Computed values

formula, symmetry, method, result
Fe3PdNi2, C2/m, EAM (force field), conventional cell volume 144.1 Å³; number of atoms in the cell 12
Sc8Te3S, I4mm, PBEsol, conventional cell volume 566.7 Å³; number of atoms in the cell 24
Ge2SbAsF10, P1, r²SCAN+rVV10, conventional cell volume 212.8 Å³; number of formula units Z 1; volume per atom 15.20 Å³
Pu2PTe, R-3m, PBE, conventional cell volume (hexagonal axes) 649.2 Å³; number of atoms in the cell 24
HfZr3O8, P-42m, PBEsol, conventional cell volume 132.3 Å³; number of atoms in the cell 12
manganese distannide, I4/mcm, r2SCAN, conventional cell volume 257.7 Å³; number of formula units Z 4; volume per atom 21.48 Å³
CdHgSe2, P3m1, PET-MAD-S 1.6 (machine-learned potential), conventional cell volume 117.4 Å³; number of atoms in the cell 4
Cu4Ga, I4/m, r2SCAN, conventional cell volume (10 atoms) 120.0 Å³; volume per atom 12.00 Å³
Cs2RbUBr8, P2/m, r²SCAN+rVV10, conventional cell volume (Z = 1) 505.1 Å³; volume per atom 42.09 Å³
K3PbIn3Br8, R-3m, r²SCAN+rVV10, "conventional cell volume (hexagonal axes, 45 atoms) 1685 Å³"
Fe3Pt4Ni2, C2/m, PBEsol, conventional cell volume (18 atoms) 233.6 Å³; volume per atom 12.98 Å³
CuGaTe2, P-4m2, r2SCAN, conventional cell volume (Z = 1) 109.3 Å³; volume per atom 27.32 Å³
Ba4(O2)Br6, P63mc, r²SCAN+rVV10, conventional cell volume 751.4 Å³; number of formula units Z 2
Zn4SSeTe2, Pmm2, PBE, conventional cell volume 204.4 Å³; number of formula units Z 1
Hf5ZrO6, P-6, HSE06, conventional cell volume 149.7 Å³; number of atoms in the cell 12; volume per atom 12.48 Å³
ThPt2, I4/mmm, PET-OMat-S (machine-learned potential), conventional cell volume 256.2 Å³; number of atoms in the cell 12; volume per atom 21.35 Å³
Hf4Ag3AuCu16, P-43m, r2SCAN, conventional cell volume (24 atoms) 328.1 Å³; volume per atom 13.67 Å³
Ca4PdN2, Cmcm, r2SCAN, conventional cell volume (Z = 4) 546.6 Å³
RhSbTe, Pmn2_1, PBEsol, conventional cell volume (6 atoms) 135.4 Å³
MgAl2Te4, R-3m, r²SCAN+rVV10, conventional cell volume (hexagonal axes) 647.4 Å³; number of formula units Z 3
BeCd2HgTe4, Pm, PBE, conventional cell volume (8 atoms) 260.0 Å³
BaSnN2C2S2Cl2, Pm, PET-OMat-S (machine-learned potential), conventional cell volume (10 atoms) 236.4 Å³
Ni, I4/mmm, LDA, conventional cell volume (2 atoms) 19.84 Å³
LiLa2VO6, C2, r2SCAN, conventional cell volume (Z = 2) 281.0 Å³; volume per atom 14.05 Å³
beta-germanium nitride, -, PBEsol, conventional cell volume (14 atoms) 175.8 Å³
Ti2N2O, Cmc2_1, PBEsol, conventional cell volume (20 atoms) 325.4 Å³; volume per atom 16.27 Å³
K3Ag3As2, R-3m, HSEsol, "conventional cell volume (hexagonal axes, Z = 3) 652.6 Å³"
In3ScO6, R-3, PET-OMat-S (machine-learned potential), conventional cell volume (hexagonal axes) 799.4 Å³; number of formula units Z 6
Ra2Mg2SbPH2, Pm, r2SCAN, conventional cell volume 201.3 Å³; number of formula units Z 1
FeSi-type osmium monosilicide, P2_13, r²SCANh, conventional cell volume (Z = 4) 106.6 Å³; volume per atom 13.33 Å³
zincblende boron phosphide, -, PBE, conventional cell volume 94.27 Å³; number of atoms in the cell 8
Li2Y2IBr7, Cm, rev-vdW-DF2, conventional cell volume 727.2 Å³; number of atoms in the cell 24